Q: What does r2SCAN give for Mg$_6$SeS$_5$ (C2/m, #12) (at 300 K)?
A: The median mean free path of heat-carrying phonons is 41 nm, the median v$_g$ of heat-carrying phonons is 3.9 km s⁻¹ and the median τ$_{ph}$ (heat carriers) is 9.5 ps.

Task: estimate the r²SCAN+rVV10 result for CuSr$_2$O$_2$Br$_2$ (I4/mmm, #139) (at 600 K).
Answer: median mean free path of heat-carrying phonons 6.2 nm, median v$_g$ of heat-carrying phonons 2.3 km s⁻¹ and median τ$_{ph}$ (heat carriers) 2.7 ps

Q: What does r²SCAN+U give for FeTa2O6 (P42/mnm) (at 600 K)?
A: The median mean free path of heat-carrying phonons is 9.4 nm, the median v$_g$ of heat-carrying phonons is 2.9 km s⁻¹ and the median τ$_{ph}$ (heat carriers) is 2.6 ps.

Q: What does r2SCAN give for Zr$_3$ScF$_{15}$ (R$\bar{3}$c, #167) (at 300 K)?
A: The median mean free path of heat-carrying phonons is 7.8 nm, the median v$_g$ of heat-carrying phonons is 2.7 km s⁻¹ and the median τ$_{ph}$ (heat carriers) is 2.6 ps.